Task: estimate the rVV10 result for C40 chromium disilicide (#180).
Answer: unit cell volume 107.8 Å³, number of atoms in the cell 9 and volume per atom 11.98 Å³

Q: What does DFT-HSE06 give for BaNa2GeO4 (#121)?
A: The unit cell volume (16 atoms) is 237.6 Å³.

Q: What does DFT-HSE06 give for Pb2CaTe3 (#164)?
A: The unit cell volume (6 atoms) is 204.3 Å³ and the volume per atom is 34.05 Å³.

Q: What does DFT-r2SCAN give for Be12Pd (#139)?
A: The unit cell volume (Z = 2) is 220.2 Å³ and the volume per atom is 8.470 Å³.

Q: What does DFT-r2SCAN give for Hf2Y3N5 (#194)?
A: The unit cell volume is 267.8 Å³ and the number of atoms in the cell is 20.

Q: What does DFT-r2SCAN give for Cd3MgSr2 (#8) (remark: doubtful: two programs disagree under PBEsol)?
A: The unit cell volume is 355.4 Å³ and the number of formula units Z is 2.

Q: What does vdW-DF-C09 give for potassium calcium bromide (#63)?
A: The unit cell volume (20 atoms) is 616.4 Å³.

Q: What does SevenNet-l3i5 (machine-learned potential) give for ZnAg2Ba2O2Se2 (#139)?
A: The unit cell volume (18 atoms) is 371.7 Å³ and the volume per atom is 20.65 Å³.

Task: estimate the DFT-r2SCAN result for Sn4N5 (#12).
Answer: unit cell volume 245.8 Å³ and number of formula units Z 2

Task: estimate the DFT-HSE06 result for body-centered cubic silver phosphate.
Answer: unit cell volume 223.4 Å³ and number of atoms in the cell 16

Task: estimate the r²SCAN+U+rVV10 result for VCsO2 (#122).
Answer: unit cell volume (16 atoms) 293.9 Å³ and volume per atom 18.37 Å³

Q: What does EAM (force field) give for Ni3Co (#123)?
A: The unit cell volume (Z = 1) is 44.41 Å³.

Q: What does DFT-r2SCAN give for Lu2O3 (R3m)?
A: The unit cell volume (hexagonal axes) is 212.6 Å³ and the number of formula units Z is 3.

Q: What does DFT-r2SCAN give for AgLiNi4Zr4 (#83)?
A: The unit cell volume (10 atoms) is 165.7 Å³.

Q: What does r²SCAN+rVV10 give for vanadium(III) oxyfluoride (#29)?
A: The unit cell volume is 127.6 Å³ and the number of formula units Z is 4.

Q: What does PET-MAD-S 1.6 (machine-learned potential) give for tetragonal calcium chloride?
A: The unit cell volume is 171.5 Å³ and the number of formula units Z is 2.